First-principles data

crystal  symmetry  functional  result
hexagonal niobium diselenide  P63/mmc  r2SCAN+D3(BJ)  unit cell volume 260.8 Å³; number of atoms in the cell 12; volume per atom 21.73 Å³
orthorhombic La3Y3Hg3Mg2Al  Imm2  MACE-MPA-0 (machine-learned potential)  unit cell volume 674.2 Å³; number of formula units Z 2; volume per atom 28.09 Å³
monoclinic Nb6C5  C2/m  PET-OMAD-S (machine-learned potential)  unit cell volume (22 atoms) 263.2 Å³
tetragonal beryllium cadmium tin arsenide (BeCdSn2As4)  I-4  GGA-PBEsol  unit cell volume (16 atoms) 395.9 Å³